Simulation summary

crystal & space group & functional & ⟨V$_{Bader}$⟩(Zr) [Å3] & ⟨V$_{Bader}$⟩(Ti) [Å3] & ⟨V$_{Bader}$⟩(Ni) [Å3] & ⟨V$_{Bader}$⟩(Pd) [Å3] & ⟨V$_{Bader}$⟩(As) [Å3] \\
\hline
ZrTi$_2$Ni$_2$Pd$_2$As$_4$ & Pm, #6 & r2SCAN meta-GGA & 13.6 & 10.4 & 13.0 & 17.6 & 20.2 \\